Simulation summary

At the rev-vdW-DF2 level, trigonal Nb₂Mo₂CAs₃ (P3m1, #156) shows a unit cell volume of 121.6 Å³ and a number of atoms in the cell of 8. According to PET-OMat-S (machine-learned potential), Fe3Ge (Pm-3m) has a volume of the conventional unit cell (4 atoms) of 47.97 Å³.